Calculated properties

With PBEsol+DMFT, we obtain for NiSbAs (P21/c) (on the lattice of IrSbAs) a coefficient of the T-linear term in the electronic heat capacity of 4.194 mJ/(mol K²).
Calculations on Nb2CuCS2 (P3m1) (-0.5% biaxial strain in the (11-20) plane) with PBEsol+DMFT yield a coefficient of the T-linear term in the electronic heat capacity of 4.464 mJ/(mol K²).
Calculations on Al2 Ti1 (Cmmm) with PBEsol+DMFT yield a coefficient of the T-linear term in the electronic heat capacity of 3.153 mJ/(mol K²).
Calculations on NiReS4 (Cmmm) with PBEsol+DMFT yield a coefficient of the T-linear term in the electronic heat capacity of 10.176 mJ/(mol K²).